DFT results

Q: What does r2SCAN meta-GGA give for rhombohedral As7K3 (R3)?
A: The net moment is 0.00 μB/formula unit.

Task: estimate the r2SCAN meta-GGA result for orthorhombic Co2Ga3Y (Cmcm).
Answer: total magnetic moment 0.00 μB per formula unit

Q: What does r2SCAN meta-GGA give for orthorhombic Ge4HfSc (Amm2)?
A: The total spin moment is 0.00 μB/formula unit.

Q: What does DFT (PBE) give for monoclinic NiTaTe (P21/m)?
A: The net moment is 0.00 μB per formula unit.